[r2SCAN] cubic Sc4PdIn12 in Im-3m, #229: occupation n_3d per Sc atom = 1.9, occupied Sc 3d band center relative to the Fermi level = -1.75 eV, occupation n_4d per Pd atom = 9.3, occupied Pd 4d band center relative to the Fermi level = -4.06 eV, occupation n_5s per In atom = 1.1, occupied In 5s band center relative to the Fermi level = -5.89 eV
[r²SCAN+rVV10] monoclinic Cs3Zr2P5S18 in Cc, #9: occupation n_5p per Cs atom = 6.0, occupied Cs 5p band centre relative to the VBM = -7.25 eV, occupation n_4d per Zr atom = 2.6, occupation n_3p per P atom = 2.8, occupation n_3p per S atom = 4.6, occupied S 3p band centre relative to the VBM = -2.16 eV
[r2SCAN] Zr2PdCu3Al2 in P3m1: occupation n_4d per Zr atom = 3.1, occupied Zr 4d band center relative to the Fermi level = -2.35 eV, occupation n_4d per Pd atom = 9.2, occupied Pd 4d band center relative to the Fermi level = -4.03 eV, occupation n_3d per Cu atom = 9.7, occupied Cu 3d band center relative to the Fermi level = -3.62 eV
[r2SCAN] Fe6GaSi in P4/mmm: occupation n_3p per Si atom = 3.3, occupied Si 3p band center relative to the Fermi level = -4.66 eV
[r²SCAN+rVV10] monoclinic Sr6Sb2AsP in P2_1/c, #14: occupation n_5s per Sb atom = 1.8, occupied Sb 5s band centre relative to the VBM = -7.75 eV, occupation n_5p per Sb atom = 4.9, occupied Sb 5p band centre relative to the VBM = -0.84 eV, occupation n_4s per As atom = 1.8, occupied As 4s band centre relative to the VBM = -9.02 eV
[r2SCAN] rhombohedral V2WRu9 in R3m, #160: occupation n_3d per V atom = 3.8, occupied V 3d band center relative to the Fermi level = -1.97 eV, occupation n_5d per W atom = 4.8, occupied W 5d band center relative to the Fermi level = -3.19 eV, occupation n_4d per Ru atom = 7.2, occupied Ru 4d band center relative to the Fermi level = -2.91 eV
[r²SCAN+rVV10] monoclinic BiCdI in P2_1/m, #11: occupation n_5p per I atom = 5.6, occupied I 5p band centre relative to the VBM = -3.39 eV
[r2SCAN] tetragonal TiRh4Zn2Sn in P4/mmm, #123: occupation n_3d per Ti atom = 2.7, occupied Ti 3d band center relative to the Fermi level = -3.01 eV, occupation n_4d per Rh atom = 8.6, occupied Rh 4d band center relative to the Fermi level = -3.07 eV, occupation n_3d per Zn atom = 10, occupied Zn 3d band center relative to the Fermi level = -7.58 eV